DFT results

Within r2SCAN+rVV10, C₁₃H₁₀Br₂FNO (P1̄) is found to have a m_e* of 3.00 m_e.

Within mBJ, F3 Mn1 Tl1 (Pm3̄m) (+2% uniaxial strain along [001], other dimensions held) is found to have a m_e* of 0.54 m_e.